Task: estimate the r2SCAN+rVV10 result for NaCu2TeCl8 (space group P-1).
Answer: magnetic moment per formula unit 1.00 μB

Q: What does r²SCAN give for RbPbBr3 (space group R-3)?
A: The magnetic moment per formula unit is 0.00 μB.